First-principles data

Crystal, Symmetry, Functional, Result
Hf2Pd2GaSb, I-42d, r2SCAN meta-GGA, avg. Bader vol. (Hf) 15.2 Å³; avg. Bader vol. (Pd) 22.6 Å³; avg. Bader vol. (Ga) 19.2 Å³; avg. Bader vol. (Sb) 26.0 Å³
NASICON-type Na4Hf2Ge3O12, -, r2SCAN meta-GGA, avg. Bader vol. (Na) 9.3 Å³; avg. Bader vol. (Hf) 10.0 Å³; avg. Bader vol. (Ge) 8.0 Å³; avg. Bader vol. (O) 17.2 Å³
BaSrAg, C2/m, r2SCAN meta-GGA, avg. Bader vol. (Ba) 40.3 Å³; avg. Bader vol. (Sr) 40.7 Å³; avg. Bader vol. (Ag) 48.9 Å³
BaTa2O6, P4/mmm, r2SCAN meta-GGA, avg. Bader vol. (Ba) 19.7 Å³; avg. Bader vol. (Ta) 9.2 Å³; avg. Bader vol. (O) 14.3 Å³